According to r2SCAN meta-GGA, Al1 O4 V1 [C2221, orthorhombic] has a powder d_eff of 2.33 pm/V, a maximum SHG coefficient d for parallel pump and harmonic polarizations of 3.18 pm/V and a Miller coefficient of 0.760 pm/V.
At the r2SCAN meta-GGA level, Al2 Te4 Zn1 [P-42m, tetragonal] shows a powder d_eff of 31.5 pm/V, a maximum SHG coefficient d for parallel pump and harmonic polarizations of 43.0 pm/V and a Miller coefficient of 0.119 pm/V.
According to r2SCAN meta-GGA, Li4 Nb3 O12 Ta1 [R3, rhombohedral] has a powder d_eff of 11.9 pm/V, a maximum SHG coefficient d for parallel pump and harmonic polarizations of 21.2 pm/V and a Miller coefficient of 0.207 pm/V.
According to r2SCAN meta-GGA, B1 F1 K1 O4 P1 [Cc, monoclinic] has a powder d_eff of 0.47 pm/V, a maximum SHG coefficient d for parallel pump and harmonic polarizations of 0.70 pm/V and a Miller coefficient of 0.243 pm/V.
According to r2SCAN meta-GGA, O15 Pb5 Ti2 Zr3 [Cm, monoclinic] has a powder d_eff of 6.96 pm/V, a maximum SHG coefficient d for parallel pump and harmonic polarizations of 12.3 pm/V and a Miller coefficient of 0.061 pm/V.
At the r2SCAN meta-GGA level, irarsite (IrAsS) [P213] shows a powder d_eff of 2.49 pm/V, a maximum SHG coefficient d for parallel pump and harmonic polarizations of 3.40 pm/V, a real part of the refractive index of 3.719 and a Miller coefficient of 0.001 pm/V.
At the r2SCAN meta-GGA level, La2 O6 Te1 [P212121, orthorhombic] shows a powder d_eff of 0.14 pm/V, a maximum SHG coefficient d for parallel pump and harmonic polarizations of 0.19 pm/V and a Miller coefficient of 0.006 pm/V.
According to r2SCAN meta-GGA, Ag3VSe2S2 [Cmm2] has a powder d_eff of 6.88 pm/V, a maximum SHG coefficient d for parallel pump and harmonic polarizations of 12.8 pm/V and a Miller coefficient of 0.058 pm/V.
According to r2SCAN meta-GGA, Ba1 La2 S4 [I-42d, tetragonal] has a powder d_eff of 4.61 pm/V, a maximum SHG coefficient d for parallel pump and harmonic polarizations of 6.29 pm/V and a Miller coefficient of 0.027 pm/V.
At the r2SCAN+rVV10 level, Br1 S1 Sb1 [Pnma, orthorhombic] shows a powder d_eff of 0.00 pm/V and a maximum SHG coefficient d for parallel pump and harmonic polarizations of 0.00 pm/V.
According to r2SCAN meta-GGA, N2 Ti1 Zn1 [I-42d, tetragonal] has a powder d_eff of 39.2 pm/V, a maximum SHG coefficient d for parallel pump and harmonic polarizations of 53.5 pm/V and a Miller coefficient of 0.149 pm/V.
According to r2SCAN meta-GGA, Ba2MoO3F4 [Cc] has a powder d_eff of 3.33 pm/V, a maximum SHG coefficient d for parallel pump and harmonic polarizations of 7.17 pm/V and a Miller coefficient of 0.362 pm/V.
According to r2SCAN meta-GGA, wurtzite BeTe has a powder d_eff of 6.07 pm/V, a maximum SHG coefficient d for parallel pump and harmonic polarizations of 14.9 pm/V and a Miller coefficient of 0.031 pm/V.
At the r2SCAN meta-GGA level, zinc-blende ZnS [F-43m, cubic] shows a powder d_eff of 8.42 pm/V, a maximum SHG coefficient d for parallel pump and harmonic polarizations of 11.5 pm/V, a real part of the refractive index of 2.33 and a Miller coefficient of 0.097 pm/V. Measurements on it find a refractive index of 2.4 (cubic, at 632 nm, 298 K).
According to r2SCAN meta-GGA, Al2 S3 Se1 Zn1 [P1, triclinic] has a powder d_eff of 7.17 pm/V, a maximum SHG coefficient d for parallel pump and harmonic polarizations of 10.8 pm/V and a Miller coefficient of 0.115 pm/V.
At the r2SCAN meta-GGA level, Na1 S7 Si1 Sm3 [P63, hexagonal] shows a powder d_eff of 1.66 pm/V, a maximum SHG coefficient d for parallel pump and harmonic polarizations of 3.13 pm/V and a Miller coefficient of 0.011 pm/V.